DFT results

Crystal  Space group  Method  Electrons per atom (filled shells, V 3d)  Band centre from the Fermi level (filled shells, V 3d) [eV]  Electrons per atom (filled shells, Rh 4d)  Band centre from the Fermi level (filled shells, Rh 4d) [eV]  Electrons per atom (filled shells, Zn 3d)  Band centre from the Fermi level (filled shells, Zn 3d) [eV]
VRh₃Zn₂  P4/mmm, #123  DFT-r2SCAN  3.7  -2.74  8.5  -2.78  10  -7.07